DFT results

* triclinic ZnFe<sub>2</sub>V<sub>3</sub>O<sub>11</sub> in P-1: r2SCAN+U hole mass (along [110]) 7.7 m_e
* orthorhombic SrCuScSe<sub>3</sub> in Pnma: r2SCAN hole mass (along b) 0.34 m_e, hole mass (along c) 1.8 m_e, hole mass (along a) 3.5 m_e
* orthorhombic InSiAs in Imm2: r2SCAN+rVV10 hole mass (along a) 0.10 m_e, hole mass (along c) 0.44 m_e, hole mass (along b) 2.1 m_e
* monoclinic LiRa<sub>3</sub>IrO<sub>6</sub> in C2/c: r2SCAN hole mass (at 17° from [101]) 11 m_e, hole mass (at 2° from [10−1]) 24 m_e, hole mass (along b) 27 m_e
* Na2Ba6Mn2Ru2O17 in P63/mmc: r2SCAN+U hole mass (in the ab plane) 8.2 m_e
* orthorhombic ordered Rb0.5Li0.5NH2 in Pnma: r2SCAN+rVV10 hole mass (along b) 1.2 m_e, hole mass (along c) 12 m_e, hole mass (along a) 24 m_e
* tetragonal AgFeBr<sub>4</sub> in P-42c: r2SCAN+U+rVV10 hole mass (in the ab plane) 3.3 m_e, hole mass (along c) 4.0 m_e
* monoclinic C<sub>8</sub>H<sub>6</sub>CuN<sub>8</sub> in C2/c: r2SCAN+rVV10 hole mass (along b) 4.0 m_e, hole mass (at 12° from a) 14 m_e, hole mass (at 12° from the normal to the ab plane) 25 m_e
* PbUSn2S6 in R3: r2SCAN+rVV10 hole mass (in the ab plane) 1.5 m_e, hole mass (along c) 4.9 m_e
* monoclinic GdIrBr<sub>6</sub> in C2: r2SCAN+rVV10 hole mass (at 3° from c) 1.4 m_e, hole mass (at 3° from the normal to the bc plane) 1.8 m_e, hole mass (along b) 14 m_e
* monoclinic KCeSiSe<sub>4</sub> in P2<sub>1</sub>: r2SCAN+rVV10 hole mass (along b) 24 m_e
* monoclinic silicon ditelluride in P2<sub>1</sub>/c: r2SCAN+rVV10 hole mass (at 2° from [10−1]) 0.34 m_e, hole mass (along b) 0.67 m_e, hole mass (at 2° from [101]) 0.72 m_e
* trigonal Rh<sub>3</sub>TeBr<sub>7</sub> in P3m1: r2SCAN+rVV10 hole mass (in the ab plane) 4.8 m_e, hole mass (along c) 7.3 m_e
* ZnHCl in P21/c: r2SCAN+rVV10 hole mass (along b) 2.1 m_e, hole mass (at 16° from c) 2.1 m_e, hole mass (at 16° from the normal to the bc plane) 4.5 m_e
* Li3(SO3)(OH) in P21/m: r2SCAN+rVV10 hole mass (at 2° from c) 2.4 m_e, hole mass (along b) 2.9 m_e, hole mass (at 2° from the normal to the bc plane) 16 m_e
* monoclinic CsHgHF<sub>6</sub> in Cm: r2SCAN hole mass (along b) 0.64 m_e, hole mass (along c) 35 m_e